First-principles data

Crystal; Symmetry; Case; Method; Remark; Result
zinc blende gallium antimonide; F-43m; Si_{Sb}-Ga_{Sb} pair; HSE06; shallow levels aren't counted; "highest thermodynamically stable charge state -1 e; lowest stable charge state q_min -3 e"
BiPtSr; Pnma; -; r²SCAN+rVV10; -; "principal component of the electric field gradient at the strontium site 0.73 ×10²¹ V/m²; ηQ(Sr) 0.14; absolute value of eQV_zz/h at the strontium nucleus 5.36 MHz; highest Sr NQR frequency 0.892 MHz; principal component of the electric field gradient at the bismuth site 20.3 ×10²¹ V/m²; ηQ(Bi) 0.29"
Na2SbB3O8; P2_1/c; -; r2SCAN; -; "dE_g/dP 43.4 meV/GPa; computed change in band gap per unit volumetric strain -1.85 eV; bulk modulus 42.7 GPa"
crystalline RhW on amorphous HfO2 with 2 O/nm² between them; -; -; r²SCAN with HSE06 band edges; "a learned potential made the glass; doubtful"; p-SBH 3.429 eV